DFT results

Within r2SCAN, tetragonal HfTaNb2Ni4Si8 in I4mm, No. 107 (ferromagnetic) (remark: doubtful: it includes the strain energy of another functional's geometry) is found to have an E_f of -0.57 eV per atom.
monoclinic Be2Cl3I in Cm, No. 8 was studied in r2SCAN+D3(BJ) (remark: without LO-TO splitting), where its highest-frequency Γ mode without LO–TO splitting equals 664 cm-1.
Within PBEsol, NbCu in P63/mmc is found to have an E_f of 0.58 eV per atom.
Within r2SCAN, tetragonal Zr2RuGa8 in P4/mmm, No. 123 is found to have an interband part of Im ε(ω) at a photon energy of 0.5 eV of 47, an interband part of Im ε(ω) at a photon energy of 0.75 eV of 31, an interband part of Im ε(ω) at a photon energy of 1 eV of 37, an interband part of Im ε(ω) at a photon energy of 1.25 eV of 30, an interband part of Im ε(ω) at a photon energy of 1.5 eV of 23 and an interband part of Im ε(ω) at a photon energy of 2 eV of 19.
Within r2SCAN+U, trigonal Sr3Fe2MoO9 in P-3m1, No. 164 is found to have an elastic modulus c11 of 280 GPa, an elastic modulus c12 of 104 GPa, an elastic modulus c13 of 96.3 GPa, an elastic modulus c33 of 291 GPa, an elastic modulus c44 of 81.9 GPa and an elastic modulus c14 of 9.6 GPa.
monoclinic Mg3Al2P4 in C2/c, No. 15 was studied in r2SCAN+D3(BJ), where its photon energy at which the absorption coefficient reaches 10 μm⁻¹ equals 3.136 eV, its reflectance at 589 nm equals 28.00 %, its refractive index at a wavelength of 589 nm equals 3.248, its Im(ñ) at 589 nm equals 0.002, its refractive index at a wavelength of 193 nm equals 1.665 and its Im(ñ) at 193 nm equals 2.876.
Within PET-OMAD-S (machine-learned potential), PtAg in P-3m1 is found to have a volume of 15.7 Å^3/atom.
Within r2SCAN+rVV10, rhombohedral Ba3Y3ScTe8 in R-3m, No. 166 is found to have a Ba 5d projected DOS at the Fermi level (states/eV per Ba atom) of 0.43, an Y 4d projected DOS at the Fermi level (states/eV per Y atom) of 0.74, a Sc 3d projected DOS at the Fermi level (states/eV per Sc atom) of 0.87, a Te 5s projected DOS at the Fermi level (states/eV per Te atom) of 0.002 and a Te 5p projected DOS at the Fermi level (states/eV per Te atom) of 0.046.
a Zr(0001)/RbPrSe2(0001) Schottky contact was studied in r2SCAN+rVV10 with HSE06 band edges (remark: this method failed a lab check: a barrier's change between two metals on one substrate; 4f levels left out), where its electron injection barrier equals 2.42 eV and its hole injection barrier equals 0.09 eV.
monoclinic Sc6As2PS3 in C2/m, No. 12 was studied in r2SCAN, where its average interband ε₂ between 800 and 2500 nm equals 3.1.
Within r2SCAN+rVV10, PdSbTe3 in C2/m is found to have a DOS at EF with SOC of 0.45 per eV per atom.
Within r2SCAN, La2SbO5F in P21/c is found to have a calculated minimum vertical band gap in the presence of SOC of 4.63 eV.
A (10-10) slab of trigonal calcium arsenide (Ca3As2) in P-3m1, No. 164 (terminated by half a layer of Ca over CaAs, from the bulk band edges) was studied in HSE06, where its surface ionization potential equals 3.37 eV.
tetragonal In4AlP5 in I-4, No. 82 was studied in r2SCAN, where its D_calc equals 4.33 g/cc, its energy above the lowest-energy combination of other phases equals 2 meV atom⁻¹ and its E_coh per atom equals 3.46 eV per atom.
Within r2SCAN+rVV10, triclinic CmPSe4 in P-1, No. 2 is found to have a magnitude of the Cm spin magnetic moment with spin-orbit coupling of 6.60 Bohr magnetons.
Within r2SCAN, monoclinic Pd5As in C2/m, No. 12 is found to have a Vzz(As) of 3.03 ×10²¹ V/m², an asymmetry parameter of the electric field gradient at As of 0.65, a magnitude of CQ(As) of 22.8 MHz and a position of the highest-frequency peak in the arsenic NQR spectrum of 12.2 MHz.
Within r2SCAN+rVV10 with HSE06 band edges, Fd-3m ZnAl2S4(110) on Pnma YAlO3(100) is found to have a valence band offset Ev(ZnAl2S4) − Ev(YAlO3) of 1.07 eV and a conduction band offset Ec(ZnAl2S4) − Ec(YAlO3) of -2.87 eV.
Within r2SCAN + spin-orbit coupling, SnGe2F8 in C2/m is found to have a hole-band spin splitting of 0.00 meV, a VB spin-splitting coefficient α of 0.00 eV Å, a conduction band spin-splitting energy of 0.00 meV and a spin-splitting strength α in the conduction band of 0.00 eV Å.
Rb2LiDyBr6 in Fm-3m was studied in r2SCAN+rVV10 (remark: 4f levels left out), where its E above hull equals 11 meV atom⁻¹ and its D_calc equals 4.27 g/cc.
Within r2SCAN+rVV10, monoclinic C2H8Li2N8O8 in C2/c, No. 15 is found to have a 2p-projected electron count per C site in the occupied bands of 1.9, a centre of gravity of the occupied C 2p states with respect to the top of the valence band of -7.25 eV, a 2p-projected electron count per O site in the occupied bands of 4.8, a centre of gravity of the occupied O 2p states with respect to the top of the valence band of -4.12 eV, a 2p-projected electron count per N site in the occupied bands of 2.9 and a centre of gravity of the occupied N 2p states with respect to the top of the valence band of -5.29 eV.
Within PBEsol, orthorhombic Zn2OS in Pmmn, No. 59 is found to have a mean high-frequency relative permittivity of 7.781 and an orientationally averaged refractive index in the long-wavelength limit of 2.789.
rhombohedral Sr2Cu2Zn15 in R-3m, No. 166 was studied in r2SCAN, where its interband part of Im ε(ω) at a photon energy of 0.5 eV equals 124, its interband part of Im ε(ω) at a photon energy of 0.75 eV equals 73, its interband part of Im ε(ω) at a photon energy of 1 eV equals 49, its interband part of Im ε(ω) at a photon energy of 1.25 eV equals 34, its interband part of Im ε(ω) at a photon energy of 1.5 eV equals 27 and its interband part of Im ε(ω) at a photon energy of 2 eV equals 20.
AgCuCdSiSe4 in I-4 (+1.2% uniaxial strain along [110]) was studied in HSE06, where its volume equals 24.3 Å^3/atom.
Within DD-RSH-CAM, an O vacancy (V_{O}) in orthorhombic Lu2ZrO5 in Cmcm, No. 63 (site (0, 0.05, 0.62), multiplicity 8, Wyckoff letter f) is found to have a double acceptor level (1-/2-) above Ev of 7.33 eV and a double acceptor level (1-/2-) below Ec of 0.03 eV.